cobalt metaborate (CoB₂O₄) in C2/c, monoclinic by r²SCAN+U -> hole eff. mass (22° from c) 5.3 m_0, hole effective mass along the b axis 10 m_0, hole effective mass at 22° from the a* axis 14 m_0
Ba2VO(PO4)2 in C2/c by r²SCAN+U -> hole eff. mass (2° from c) 7.8 m_0
CaFe₂Br₈ in C2/m, monoclinic by r²SCAN+U+rVV10 -> hole effective mass along the b axis 2.0 m_0, hole effective mass mh* at 3° to the [101] axis 11 m_0, hole eff. mass (24° from c) 12 m_0
RbCuUSe₃ in Cmcm, orthorhombic by r²SCAN+rVV10 -> hole effective mass along c 2.8 m_0, mh* along a 4.9 m_0, hole effective mass along the b axis 30 m_0
CsClF₂ in Pnnm, orthorhombic by DFT (r2SCAN) -> hole effective mass along the b axis 8.4 m_0, mh* along a 13 m_0, hole effective mass along c 14 m_0
NiGeS₃ in Amm2, orthorhombic by r²SCAN+rVV10 -> mh* along a 1.8 m_0, hole effective mass along the b axis 1.8 m_0, hole effective mass along c 3.0 m_0
CaAgZnCl5 in C2/c by r²SCAN+rVV10 -> mh at 12° to [100] 3.4 m_0, hole effective mass along the b axis 9.9 m_0, hole effective mass at 12 degrees from the direction perpendicular to the ab plane 13 m_0
Li₂VO(P₂O₇) in P2₁/c, monoclinic by r²SCAN+U -> hole effective mass along c 6.7 m_0